Computed values

With r2SCAN+rVV10, we obtain for monoclinic C14H11Br2N (No. 4) a dE_g/dP of -38.3 meV/GPa, a computed volumetric deformation potential of the energy gap of 0.43 eV, a computed volume deformation potential of the minimum direct band gap of 0.38 eV and a bulk modulus (K) of 11.2 GPa.

Calculations on monoclinic BaMo2O2(P2O7)2 (No. 14) with r2SCAN+U yield a splitting between the top valence band and the next same-spin band of 0.00 eV.